Q: What does DFT-r2SCAN give for tetragonal La5Ru2Sb (space group No. 140)?
A: The ε″ (interband, 0.5 eV) is 86, the ε″ (interband, 0.75 eV) is 41, the ε″ (interband, 1 eV) is 24, the ε″ (interband, 1.25 eV) is 27, the ε″ (interband, 1.5 eV) is 26 and the ε″ (interband, 2 eV) is 21.